Calculations on LaLuY2O6 (space group Pm) with r2SCAN+D3(BJ) (remark: doubtful: it includes the strain energy of another functional's geometry) yield an energy of mixing from LaYO3 and LuYO3 in the P2/m structure of 4.418 meV/atom.